First-principles data

- Ba6ZrS8 (Fm-3m): PET-OMAD-S+D3(BJ) (machine-learned potential) volume of the conventional unit cell (60 atoms) 1853 Å³
- Ga5As4Sb (I-4m2): GGA-PBEsol volume of the conventional unit cell 476.0 Å³, number of atoms in the cell 20
- ordered Na0.5Li0.5InTe2 (I-4): PET-OMat-S (machine-learned potential) volume of the conventional unit cell 593.0 Å³, number of atoms in the cell 16, volume per atom 37.06 Å³
- Ba3 O4 Sr1 (Pm-3m): PET-OMat-S+D3(BJ) (machine-learned potential) volume of the conventional unit cell 164.8 Å³, number of formula units Z 1, volume per atom 20.60 Å³
- Al1 B1 N1 P1 (P3m1): DFT-LDA volume of the conventional unit cell 50.74 Å³, number of formula units Z 1
- Al7 Ti2 (Fmmm): GGA-PBEsol volume of the conventional unit cell (Z = 4) 570.5 Å³
- Ag3 Ni1 O6 (Cmmm): r²SCAN+rVV10 volume of the conventional unit cell 244.4 Å³, number of formula units Z 2
- Au1 Ca2 Mg1 N1 (P4/mmm): r²SCAN volume of the conventional unit cell (5 atoms) 99.18 Å³
- Bi2 Hf1 O4 Se1 (Pc): r²SCAN+rVV10 volume of the conventional unit cell (Z = 2) 250.6 Å³
- Pb4 S2 Se1 Sn4 Te5 (P2/m): r²SCAN volume of the conventional unit cell 493.1 Å³, number of formula units Z 1, volume per atom 30.82 Å³
- Hf1 Mo1 Se6 Ta1 (P-1): r²SCAN+rVV10 volume of the conventional unit cell (Z = 2) 413.5 Å³
- Ga1 Te2 Tl1 (R-3m): PET-OMat-S (machine-learned potential) volume of the conventional unit cell (hexagonal axes, 12 atoms) 364.7 Å³
- ordered Ba0.5Ca0.5TiO3 (I-42m): MACE-MPA-0 (machine-learned potential) volume of the conventional unit cell 247.8 Å³, number of atoms in the cell 20
- Ag2 Sn5 Te8 Y1 (I4/mmm): r²SCAN volume of the conventional unit cell 982.1 Å³, number of formula units Z 2, volume per atom 30.69 Å³
- Cs1 Ga1 H1 Sb1 (P3m1): r²SCAN+rVV10 volume of the conventional unit cell (4 atoms) 111.0 Å³, volume per atom 27.75 Å³
- C2 Si3 (Imm2): GFN1-xTB (tight binding) volume of the conventional unit cell (Z = 4) 269.2 Å³
- RbY2TlSe4 (P-6m2): r²SCAN volume of the conventional unit cell 239.2 Å³, number of atoms in the cell 8
- Se3 Te1 Zn4 (R3m): GGA-PBEsol volume of the conventional unit cell (hexagonal axes) 569.0 Å³, number of formula units Z 3
- ordered IrSi0.25Ge0.75 (Pm): r²SCAN volume of the conventional unit cell 122.4 Å³, number of atoms in the cell 8, volume per atom 15.29 Å³
- N4 Nb2 Ta1 Zr1 (R-3m): GGA-PBEsol volume of the conventional unit cell (hexagonal axes, Z = 3) 259.2 Å³
- Cd1 O3 V1 (Cmcm): MACE-MPA-0 (machine-learned potential) volume of the conventional unit cell (20 atoms) 341.0 Å³
- O6 Os2 Sr1 (P-31m): r²SCAN volume of the conventional unit cell (9 atoms) 126.1 Å³
- Co1 Ga1 Ni2 (P4/mmm): HSE (remark: doubtful) volume of the conventional unit cell (Z = 1) 46.91 Å³
- Au6 B1 Sn2 (Fm-3m): HSE12 volume of the conventional unit cell (36 atoms) 660.3 Å³
- rock-salt ZnO (Fm-3m): PBEsol+U volume of the conventional unit cell (Z = 4) 77.83 Å³
- Bi1 Ca4 Cl1 Te2 (I4/mmm): PET-OMAD-S (machine-learned potential) volume of the conventional unit cell 487.4 Å³, number of atoms in the cell 16, volume per atom 30.46 Å³
- Heusler Ni2MnSb (Fm-3m): PET-OMat-S (machine-learned potential) volume of the conventional unit cell 221.6 Å³, number of formula units Z 4
- Ag2 Al2 Mg1 (P-1): MACE-MPA-0 (machine-learned potential) (remark: doubtful) volume of the conventional unit cell (5 atoms) 89.21 Å³
- kyawthuite (BiSbO4): r²SCAN volume of the conventional unit cell (Z = 4) 315.4 Å³, volume per atom 13.14 Å³
- Ruddlesden-Popper Ba2PbO4: GGA-PBEsol volume of the conventional unit cell 247.8 Å³, number of formula units Z 2, volume per atom 17.70 Å³
- Ac1 Ag1 O6 Te1 (P312): GGA-PBEsol volume of the conventional unit cell 133.8 Å³, number of atoms in the cell 9
- half-Heusler MgCuSb (F-43m): HSE volume of the conventional unit cell (12 atoms) 239.2 Å³, volume per atom 19.94 Å³